Simulation summary

With MACE-MPA-0+D3(BJ) (machine-learned potential), we obtain for YSeCl (space group Pmmn) a volume of the unit cell of 170.7 Å³, a number of atoms in the cell of 6 and a volume per atom of 28.46 Å³.
Calculations on CNNbW (space group #6) with PET-OMat-S (machine-learned potential) yield a conventional cell volume (Z = 2) of 93.98 Å³ and a volume per atom of 11.75 Å³.
Calculations on the strontium ruthenium nickel silicide Sr2RuNiSi2 (space group #115) with PET-OMat-S (machine-learned potential) yield a volume of the conventional unit cell of 145.1 Å³, a number of formula units Z of 1 and a volume per atom of 24.19 Å³.
Calculations on the sodium copper indium phosphide Na2CuInP2 (space group #115) with MS2 yield a cell volume of 116.8 Å³, a number of formula units Z of 1 and a volume per atom of 19.47 Å³.
With BEEF-vdW, we obtain for the scandium thallium indium telluride Sc3TlIn2Te6 (space group #12) a volume of the conventional unit cell (24 atoms) of 783.2 Å³.
With vdW-DF3-opt1, we obtain for LiIrPb2O6 (space group R3) a unit cell volume (hexagonal axes) of 367.6 Å³, a number of formula units Z of 3 and a volume per atom of 12.25 Å³.
Calculations on the lanthanum nickel oxide LaNiO3 (space group #14) with DFT (r2SCAN) yield a volume of the conventional unit cell of 265.2 Å³, a number of formula units Z of 4 and a volume per atom of 13.26 Å³.
Calculations on the Al-La compound AlLa (space group #221) with HISS yield a cell volume (Z = 1) of 55.13 Å³.
Calculations on the rubidium lithium cadmium selenide RbLiCdSe2 (space group #119) with DFT (PBEsol) yield a cell volume V of 261.8 Å³, a number of atoms in the cell of 10 and a volume per atom of 26.18 Å³.
With hybrid DFT (HSE06), we obtain for the W-Co compound WCo2 (space group #227) a unit cell volume (24 atoms) of 300.9 Å³.
Calculations on rock-salt ZrN (space group Fm-3m) with rev-vdW-DF2 yield a unit-cell volume of 96.05 Å³ and a number of atoms in the cell of 8.
With BLYP, we obtain for the V-Mn-Co-Pt compound VMnCoPt (space group #47) (remark: doubtful) a cell volume V (Z = 1) of 54.62 Å³.
Calculations on the Er-Pt compound ErPt2 (space group #227) with BLYP yield a unit cell volume (Z = 8) of 472.1 Å³.
Calculations on CaCoInSiV4 (space group #51) with DFT (r2SCAN) yield a volume of the unit cell (64 atoms) of 1097 Å³ and a volume per atom of 17.14 Å³.
With DFT (r2SCAN), we obtain for Ca2O5Se2Ti2 (space group #12) a volume of the unit cell (Z = 2) of 353.8 Å³ and a volume per atom of 16.08 Å³.
Calculations on C3HfSi2 (space group #25) with hybrid DFT (HSE06) yield a unit-cell volume (12 atoms) of 144.4 Å³.
Calculations on LiRaP (space group Pnma) with r2SCAN+rVV10 yield a cell volume (12 atoms) of 328.8 Å³.
With DFT (r2SCAN), we obtain for Mn2Se2Te (space group #71) a volume of the conventional unit cell (Z = 2) of 236.2 Å³ and a volume per atom of 23.62 Å³.
With DFT (r2SCAN), we obtain for the Ti-Cr-Co compound Ti2CrCo (space group #123) a cell volume of 55.04 Å³, a number of atoms in the cell of 4 and a volume per atom of 13.76 Å³.
Calculations on the Ag-Al compound AgAl3 (space group #123) with DFT (PBE) yield a unit cell volume of 66.88 Å³, a number of atoms in the cell of 4 and a volume per atom of 16.72 Å³.
Calculations on Ta4Fe2NiPdSn4 (space group I-4) with hybrid DFT (HSE06) yield a unit cell volume (24 atoms) of 429.0 Å³.
With DFT (r2SCAN), we obtain for NaY(CO3)2 (space group Pmc21) a unit cell volume of 216.2 Å³ and a number of atoms in the cell of 20.
With hybrid DFT (HSE06), we obtain for body-centered cubic Au a unit cell volume (2 atoms) of 35.13 Å³.
With DFT (r2SCAN), we obtain for the Co-In compound Co18In (space group #148) a unit-cell volume (hexagonal axes, 57 atoms) of 644.7 Å³.
With r2SCAN+D3(BJ), we obtain for the niobium molybdenum telluride Nb2MoTe6 (space group #12) a cell volume V (Z = 2) of 478.9 Å³.
Calculations on LiO6Si2V pyroxene with DFT (PBEsol) yield a conventional cell volume of 412.1 Å³, a number of formula units Z of 4 and a volume per atom of 10.30 Å³.
Calculations on ClH4InNa2O4 (space group #129) with DFT (PBEsol) yield a cell volume V (24 atoms) of 315.1 Å³.
Calculations on 2H-S2Ta (space group #194) with rev-vdW-DF2 yield a unit-cell volume of 114.9 Å³ and a number of formula units Z of 2.
With DFT-LDA, we obtain for AlCOSc (space group #166) a volume of the unit cell (hexagonal axes) of 268.9 Å³ and a number of atoms in the cell of 24.
Calculations on the yttrium gold germanide Y2AuGe (space group #38) with DFT (PBEsol) yield a volume of the unit cell (Z = 2) of 183.9 Å³.
Calculations on InGaSe2 (space group P3m1) with rev-vdW-DF2 yield a unit cell volume (8 atoms) of 218.3 Å³.
Calculations on the yttrium vanadium oxide Y5V2O12 (space group #2) with r2SCAN+U yield a volume of the unit cell (Z = 1) of 241.9 Å³.